DFT results

Y4Ni2Ga5 (P2/m)
functional: r²SCAN
orbital-resolved DOS at EF for Y 4d (eV⁻¹ per Y atom): 0.72
orbital-resolved DOS at EF for Ni 3d (eV⁻¹ per Ni atom): 0.38
orbital-resolved DOS at EF for Ga 4s (eV⁻¹ per Ga atom): 0.036
orbital-resolved DOS at EF for Ga 4p (eV⁻¹ per Ga atom): 0.45